First-principles data

| Compound | Space group | System | Functional | Holes' deformation potential [eV] |
|---|---|---|---|---|
| ordered AgIn0.5Ga0.5TeSe | #1 | - | strained cells' levels (r²SCAN, without spin-orbit coupling) | 2.6 |
| TiRuTe | F-43m | temperature: 300, bands: hse06, carriers: holes, doping: 19 | strained cells' levels (r²SCAN, without spin-orbit coupling) | 1.3 |
| Cu2SO4 | #70 | temperature: 600, bands: hse06, carriers: holes, doping: 19 | strained cells' levels (r²SCAN, without spin-orbit coupling) | 3.7 |
| BeZnSn2As4 | #82 | - | strained cells' levels (r²SCAN, without spin-orbit coupling) | 2.0 |
| CdZnAsP | P212121 | temperature: 600, bands: hse06, carriers: holes, doping: 19 | strained cells' levels (r²SCAN, without spin-orbit coupling) | 1.7 |